Simulation summary

Q: What does r²SCAN give for Sr4MnRh4Cu [P2/m]?
A: The magnetic moment per formula unit is 0.00 μB.

Task: estimate the r²SCAN result for ZrCo3Ge3 [P21/m] (remark: the magnetic order is undecided).
Answer: total spin moment 0.00 μB per formula unit

Q: What does r²SCAN give for BaYCu4 [Pmma]?
A: The total spin moment per formula unit is 0.00 μB.

Task: estimate the vdW-DF2 result for rhombohedral chromium tribromide.
Answer: net magnetic moment per f.u. 3.0 Bohr magnetons

Task: estimate the r²SCAN result for Al2 Co7 [P3̄m1, #164] (remark: another spin order may be lower).
Answer: magnetic moment per formula unit 11.96 μB

Q: What does r2SCAN+rVV10 give for La1 Na1 Sb2 [P6̄2m, #189]?
A: The magnetic moment per formula unit is 0.00 μB.

Task: estimate the r2SCAN+rVV10 result for Cd1 Hg1 O2 [C2/m, #12].
Answer: magnetic moment per formula unit 0.00 μB

Q: What does r2SCAN+rVV10 give for Hg1 I6 Np1 Tl2 [R3, #146]?
A: The magnetic moment per formula unit is 3.0 μB.

Task: estimate the GGA-PBEsol result for Al2 Co1 Cu1 Rh2 Ti2 [P4̄m2, #115] (remark: other calculations of this phase find no net moment).
Answer: magnetic moment per formula unit 1.17 μB

Task: estimate the PBE+U result for Cd1 Ni2 O10 Zn7 [P3m1, #156].
Answer: total spin moment per formula unit 0.10 μB

Task: estimate the r²SCAN result for Co2 Zn1 Zr1 [Fm3̄m, #225].
Answer: total magnetic moment 0.00 μB/formula unit

Task: estimate the r2SCAN+rVV10 result for Li1 Se2 Tl1 [P3̄m1, #164].
Answer: net moment per formula unit 0.00 μB

Q: What does r2SCAN+U give for Co1 La2 O5 [P1, #1]?
A: The magnetic moment is 0.00 μB per formula unit.

Q: What does SCAN give for As2 Mn2 Sr1 [P3̄m1, #164] (remark: in its own antiferromagnetic order)?
A: The net magnetic moment is 0.00 μB/formula unit.

Q: What does r2SCAN+rVV10 give for CsNa2Cu2Cl7 [P2/c]?
A: The total magnetic moment per formula unit is 0.00 μB.

Task: estimate the r²SCAN result for Co1 Cr2 O6 [P4₂/mnm, #136].
Answer: magnetic moment 3.00 μB/formula unit